Within r2SCAN, LaRu3B2 (P6/mmm) is found to have an unsigned quadrupole coupling constant (QCC) of Ru of 85.5 MHz, a highest Ru NQR frequency of 23.5 MHz, a main component V$_{zz}$ of the EFG tensor at B of -0.12 ×10²¹ V/m², an EFG asymmetry parameter η at the B site of 0.00, an unsigned quadrupole coupling constant (QCC) of B of 0.114 MHz and a highest B NQR frequency of 0.057 MHz.
Pt$_{4}$Rh$_{3}$Ru (C2/m, monoclinic) was studied in r2SCAN, where its main component V$_{zz}$ of the EFG tensor at Ru equals -0.62 ×10²¹ V/m², its unsigned quadrupole coupling constant (QCC) of Ru equals 6.87 MHz and its highest Ru NQR frequency equals 2.06 MHz.
tetragonal CrO$_{2}$(100) on a cubic Y$_{2}$O$_{3}$(110) substrate was studied in r²SCAN+rVV10 (remark: this method failed a lab check: work of separation), where its work of separation equals 1.29 J/m2.
Within r²SCAN+U, Na2U(PO4)2 (P-3) is found to have a B$_{0}$ of 51 GPa.
Within r²SCAN + SOC, holes in SnSrBa$_{2}$S$_{4}$ (Imma, orthorhombic) is found to have a maximum S²σ/τ at 300 K of 24 ×10¹⁰ W/(m K² s), a maximum S²σ/τ at 600 K of 43 ×10¹⁰ W/(m K² s) and a maximum S²σ/τ at 900 K of 45 ×10¹⁰ W/(m K² s).
Within r²SCAN with HSE06's shift, non-crystalline Te-As-Ga (36 at.% As and 6 at.% Ga, balance Te) (remark: a learned potential made the glass; this method failed a lab check: Tauc gap, between like materials) is found to have a theoretical optical band gap (Tauc) of 0.781 eV.
C$_{8}$H$_{8}$BrNO$_{2}$ (P2$_{1}$, monoclinic) was studied in r²SCAN+rVV10 shifted to the HSE06 gap, where its E$_{onset}$ (direct absorption, α = 1/μm) equals 3.57 eV, its theoretical absorption edge offset above E$_{g}$ equals 0.23 eV, its E$_{onset}$ (direct absorption, α = 10/μm) equals 3.58 eV, its direct optical absorption coefficient α at λ = 589 nm equals 0.00 per μm and its ideal solar cell efficiency for a 0.5 μm thick absorber with direct absorption only equals 0.9 %.
Within HSE06 + SOC, holes in Mg$_{3}$SeS$_{2}$ (Immm, orthorhombic) is found to have a Seebeck coefficient at 900 K and a carrier concentration of 1e+18 cm⁻³ of 710 μV K⁻¹, a Seebeck coefficient at 900 K and a carrier concentration of 1e+19 cm⁻³ of 512 μV K⁻¹, a Seebeck coefficient at 900 K and a carrier concentration of 1e+20 cm⁻³ of 316 μV K⁻¹ and a Seebeck coefficient at 900 K and a carrier concentration of 1e+21 cm⁻³ of 144 μV K⁻¹.
Within r2SCAN, La2PdAl3 (R-3m) is found to have a 450 nm reflectance of 61 %, a 550 nm reflectance of 61 %, a 633 nm reflectance of 62 % and a 650 nm reflectance of 62 %.
ordered Hg$_{0.5}$Cd$_{0.5}$S (P3m1, trigonal) was studied in HSE06 + SOC, where its undoped Seebeck coefficient at 900 K equals -495 μV K⁻¹.
Within r²SCAN+rVV10, C$_{8}$H$_{6}$Br$_{2}$Cl$_{2}$CuN$_{4}$ (P2$_{1}$/c, monoclinic) is found to have a B$_{0}$ of 16 GPa.
Within DD-RSH-CAM, ZrSnBr$_{6}$ (C2/m, monoclinic) is found to have a theoretical largest gap near E$_{F}$ of 3.141 eV and a theoretical energy gap between occupied and unoccupied states of 3.141 eV.